Simulation summary

r2SCAN+rVV10 predicts that C2H12FN6O3P (Cm) has an energy offset between the first and second valence bands of 0.09 eV.